Computed values

PET-OMat-S (machine-learned potential) gives TiCo4Al3 (P4/mmm) a volume of the conventional unit cell (Z = 1) of 95.99 Å³. LDA predicts that Y2In5N7 (R-3m) has a volume of the conventional unit cell (hexagonal axes) of 538.0 Å³ and a number of formula units Z of 3. PET-OMat-S (machine-learned potential) predicts that Ba3Hf2MnO9 (P-3m1) has a volume of the conventional unit cell (Z = 1) of 208.8 Å³ and a volume per atom of 13.92 Å³. PBE+U gives CsCoZrF7 (Cmcm) a volume of the conventional unit cell of 626.8 Å³ and a number of formula units Z of 4. PBE predicts that CsK3Pt2C4 (P3m1) has a volume of the conventional unit cell of 262.1 Å³, a number of atoms in the cell of 10 and a volume per atom of 26.21 Å³. PET-OMAD-S (machine-learned potential) gives Sn3Ge3Si2 (P3m1) a volume of the conventional unit cell of 209.4 Å³, a number of atoms in the cell of 8 and a volume per atom of 26.17 Å³. MACE-MPA-0 (machine-learned potential) predicts that GdH3O3 (P63/m) has a volume of the conventional unit cell of 128.9 Å³ and a number of formula units Z of 2. r2SCAN gives Mg3Ag4Ga (I4/mmm) a volume of the conventional unit cell (16 atoms) of 279.8 Å³.